Calculated properties

Ti₂W₂C₃ (No. 12) by PBEsol+DMFT => γel 5.565 mJ/(mol K²)
V₃PtB₄ (No. 47), (001)-plane biaxial strain: +3% by PBEsol+DMFT => γel 19.864 mJ/(mol K²)
Y₁₂MgCo₅ (No. 71) by r²SCAN+DMFT at 600 K with a fixed double counting => magnetic-ion PDOS normalized to the total DOS at the poorer DMFT gap edge (0 when the gap is absent or determined by a wide band) 0.00 %, electronic heat capacity coefficient by DMFT 42.8 mJ/(mol K²)
Pt₂Cu₃Au₂ (No. 12) by r2SCAN => formation energy relative to the convex hull 68 meV/atom, atomization energy per atom 4.33 eV atom⁻¹, DOS at EF 0.36 per eV per atom, band-structure Sommerfeld coefficient γ_band 6.02 mJ/(mol K²), crystal density 16.01 g/cm3, formation enthalpy with spin-orbit coupling -0.061 eV atom⁻¹
Mg₇In₃ (No. 12) by r2SCAN => formation energy relative to the convex hull 9 meV/atom, atomization energy per atom 2.03 eV atom⁻¹, DOS at EF 0.38 per eV per atom, band-structure Sommerfeld coefficient γ_band 9.0 mJ/(mol K²), crystal density 3.82 g/cm3
Cr₃C (No. 62) by r2SCAN => S_vib(50 K) 1.6 J/(mol K), S_vib(100 K) 13.6 J/(mol K), S_vib(200 K) 47.2 J/(mol K), S_vib(298 K) 76.4 J/(mol K), S_vib(600 K) 138.4 J/(mol K), S_vib(1000 K) 187.2 J/(mol K)
Zr₂CrCoIr₂Al₂ (No. 115) by r2SCAN => formation energy relative to the convex hull 45 meV/atom, atomization energy per atom 5.87 eV atom⁻¹, DOS at EF 0.28 per eV per atom, band-structure Sommerfeld coefficient γ_band 5.20 mJ/(mol K²), crystal density 9.78 g/cm3, formation enthalpy with spin-orbit coupling -0.740 eV atom⁻¹
Fe2MoO4 (C2/m) by r²SCAN+U => CV at 50 K 15.4 J/(mol K), CV at 100 K 51.1 J/(mol K), CV at 200 K 107.8 J/(mol K), CV at 298 K 135.8 J/(mol K), CV at 600 K 163.1 J/(mol K), CV at 1000 K 170.1 J/(mol K)
CaIrIn₃Ga (No. 51) by r2SCAN => formation energy relative to the convex hull 49 meV/atom, atomization energy per atom 3.67 eV atom⁻¹, DOS at EF 0.19 per eV per atom, band-structure Sommerfeld coefficient γ_band 2.76 mJ/(mol K²), crystal density 8.08 g/cm3, formation enthalpy with spin-orbit coupling -0.456 eV atom⁻¹
Ga₃BP₄ (No. 8) by PET-OMAD-S (machine-learned potential) => average linear CTE at 300 K 4.271 ppm/K, thermodynamic Grüneisen parameter γth at 300 K 0.613, Cp (300 K) 166.24 J/(mol K), absolute entropy at 298.15 K 186.56 J/(mol K)
Cu₂NpI₆ (No. 12) by r²SCAN+rVV10 => atomization energy per atom 3.12 eV atom⁻¹, DOS at EF 0.59 per eV per atom, band-structure Sommerfeld coefficient γ_band 12.60 mJ/(mol K²), crystal density 5.54 g/cm3, formation enthalpy with spin-orbit coupling -0.657 eV atom⁻¹
ZrNiGe (No. 62) by PBEsol+DMFT => γel 1.695 mJ/(mol K²)